First-principles data

With HSE06 hybrid DFT, we obtain for the rubidium sodium iodide Rb3Na2I5 (#71) a calculated electronic band gap of 4.34 eV.

With DFT-LDA, we obtain for OsOF3 (#63) a calculated electronic band gap of 0.00 eV.

Calculations on the rubidium zinc platinum fluoride Rb2Zn3PtF12 (#166) with HSE06 hybrid DFT yield a calculated electronic band gap of 4.03 eV.

Calculations on ZnHg2TeSe2 (Cmc21) with HSE06 hybrid DFT yield a calculated electronic band gap of 0.62 eV.

Calculations on barium zinc fluoride (#140) with HSE06 hybrid DFT yield a calculated electronic band gap of 6.78 eV.

Calculations on NaPbTe (P-3m1) with HSE06 with spin-orbit coupling yield a calculated electronic band gap of 0.53 eV.

With HSE06 hybrid DFT, we obtain for FeCl3 (P312) a calculated electronic band gap of 2.85 eV.

Calculations on CaCu3O4 (Cmmm) with r²SCAN+U+rVV10 yield a calculated electronic band gap of 1.40 eV.

Calculations on PtAgC4N4 (Cmcm) with HSE06+D3(BJ) yield a calculated electronic band gap of 0.00 eV.

Calculations on Au3SeF2 (#71) with r2SCAN meta-GGA yield a calculated electronic band gap of 0.00 eV.

With vdW-DF-cx, we obtain for molybdenum dinitride (#187) (at 4 GPa) a calculated electronic band gap of 1.09 eV.

Calculations on Sr2Ge3O8 (#12) with G0W0 with spin-orbit coupling yield a calculated electronic band gap of 5.43 eV.